## Pd3 Ti1 [I4/mmm, no. 139]
DFT (PBEsol) results
conventional cell volume: 116.3 Å³
number of formula units Z: 2
volume per atom: 14.54 Å³

## Fe3 Ni1 P2 [P-62m, no. 189]
DFT (r2SCAN) results
cell volume V: 198.4 Å³
number of atoms in the cell: 18
volume per atom: 11.02 Å³

## Sr6Sn2O [P-3m1]
DFT (r2SCAN) results
cell volume V (9 atoms): 288.3 Å³

## Ce2 K3 Se6 V1 [C2/m, no. 12]
r2SCAN+rVV10 results
cell volume V (Z = 2): 678.2 Å³

## O4 Ti1 V1 [Pnc2, no. 30]
DFT (r2SCAN) results
unit cell volume: 119.5 Å³
number of formula units Z: 2

## Ag1 Ni4 W1 [F-43m, no. 216]
DFT (LDA) results
volume of the conventional unit cell (24 atoms): 279.2 Å³

## LaYIn2O6 [P4/mmm]
DFT (r2SCAN) results
volume of the conventional unit cell (10 atoms): 139.3 Å³

## ScNiCu2 [I4/mmm]
DFT (r2SCAN) results
unit cell volume (8 atoms): 105.8 Å³